Calculated properties

With r²SCAN+rVV10, we obtain for inverse perovskite K₃AuO a vibrational entropy at 50 K of 56.5 J/(mol K), a vibrational entropy at 100 K of 112.5 J/(mol K), a vibrational entropy at 200 K of 185.0 J/(mol K), a vibrational entropy at 298 K of 231.5 J/(mol K), a vibrational entropy at 600 K of 317.0 J/(mol K) and a vibrational entropy at 1000 K of 380.0 J/(mol K).

Calculations on TaMo₂O₈ [Cm] with r²SCAN+U yield a vibrational entropy at 50 K of 24 J/(mol K), a vibrational entropy at 100 K of 70 J/(mol K), a vibrational entropy at 200 K of 163 J/(mol K), a vibrational entropy at 298 K of 236 J/(mol K), a vibrational entropy at 600 K of 397 J/(mol K) and a vibrational entropy at 1000 K of 528 J/(mol K).

With r2SCAN, we obtain for AgSnO(AsO₄) [C2/c] a vibrational entropy at 50 K of 20.0 J/(mol K), a vibrational entropy at 100 K of 57.6 J/(mol K), a vibrational entropy at 200 K of 127.2 J/(mol K), a vibrational entropy at 298 K of 182.4 J/(mol K), a vibrational entropy at 600 K of 300.8 J/(mol K) and a vibrational entropy at 1000 K of 396.8 J/(mol K).

Calculations on Rh₂UO₆ [P4₂/mnm] with r2SCAN yield a vibrational entropy at 50 K of 9.0 J/(mol K), a vibrational entropy at 100 K of 36.9 J/(mol K), a vibrational entropy at 200 K of 104.4 J/(mol K), a vibrational entropy at 298 K of 164.7 J/(mol K), a vibrational entropy at 600 K of 297.9 J/(mol K) and a vibrational entropy at 1000 K of 406.8 J/(mol K).

With r2SCAN, we obtain for La₃BeVS₇ [P6₃] a vibrational entropy at 50 K of 36 J/(mol K), a vibrational entropy at 100 K of 113 J/(mol K), a vibrational entropy at 200 K of 253 J/(mol K), a vibrational entropy at 298 K of 356 J/(mol K), a vibrational entropy at 600 K of 553 J/(mol K) and a vibrational entropy at 1000 K of 703 J/(mol K).

Calculations on Ca₄Mn₂O₇ [Cmce] with r²SCAN+U yield a vibrational entropy at 50 K of 13 J/(mol K), a vibrational entropy at 100 K of 58 J/(mol K), a vibrational entropy at 200 K of 170 J/(mol K), a vibrational entropy at 298 K of 265 J/(mol K), a vibrational entropy at 600 K of 465 J/(mol K) and a vibrational entropy at 1000 K of 624 J/(mol K).

With r2SCAN, we obtain for MgAl3SiO6(BO3) [Pnma] a vibrational entropy at 50 K of 3 J/(mol K), a vibrational entropy at 100 K of 24 J/(mol K), a vibrational entropy at 200 K of 94 J/(mol K), a vibrational entropy at 298 K of 172 J/(mol K), a vibrational entropy at 600 K of 366 J/(mol K) and a vibrational entropy at 1000 K of 538 J/(mol K).

Calculations on Heusler Co₂MnSi [Fm3̄m] with r2SCAN yield a vibrational entropy at 50 K of 2.0 J/(mol K), a vibrational entropy at 100 K of 16.0 J/(mol K), a vibrational entropy at 200 K of 55.2 J/(mol K), a vibrational entropy at 298 K of 87.6 J/(mol K), a vibrational entropy at 600 K of 152.4 J/(mol K) and a vibrational entropy at 1000 K of 202.4 J/(mol K).

With r²SCAN+rVV10, we obtain for Rb₂S₃ [Cmc2₁] a vibrational entropy at 50 K of 35.5 J/(mol K), a vibrational entropy at 100 K of 86.0 J/(mol K), a vibrational entropy at 200 K of 154.5 J/(mol K), a vibrational entropy at 298 K of 199.5 J/(mol K), a vibrational entropy at 600 K of 283.5 J/(mol K) and a vibrational entropy at 1000 K of 346.5 J/(mol K).

With r2SCAN, we obtain for orthorhombic LuAlO₃ a vibrational entropy at 50 K of 5.0 J/(mol K), a vibrational entropy at 100 K of 18.0 J/(mol K), a vibrational entropy at 200 K of 50.5 J/(mol K), a vibrational entropy at 298 K of 82.0 J/(mol K), a vibrational entropy at 600 K of 154.5 J/(mol K) and a vibrational entropy at 1000 K of 215.0 J/(mol K).

Calculations on La3YO6 [R-3] with r2SCAN yield a vibrational entropy at 50 K of 17 J/(mol K), a vibrational entropy at 100 K of 64 J/(mol K), a vibrational entropy at 200 K of 163 J/(mol K), a vibrational entropy at 298 K of 243 J/(mol K), a vibrational entropy at 600 K of 402 J/(mol K) and a vibrational entropy at 1000 K of 526 J/(mol K).

Calculations on Ba₂Ta₆O₁₅(SeO₃)₂ [C2/m] with r2SCAN yield a vibrational entropy at 50 K of 62 J/(mol K), a vibrational entropy at 100 K of 198 J/(mol K), a vibrational entropy at 200 K of 465 J/(mol K), a vibrational entropy at 298 K of 682 J/(mol K), a vibrational entropy at 600 K of 1144 J/(mol K) and a vibrational entropy at 1000 K of 1519 J/(mol K).